GGA-PBE run on UNi₂P₂ (I4/mmm) finished: volume of the unit cell = 142.1 Å³, number of atoms in the cell = 10